α-Sr2CrO4 by LDA → volume of the unit cell (Z = 2) 171.5 Å³, volume per atom 12.25 Å³
Tl2SeO3 [P-3] by r2SCAN+rVV10 → volume of the unit cell (Z = 2) 239.5 Å³, volume per atom 19.96 Å³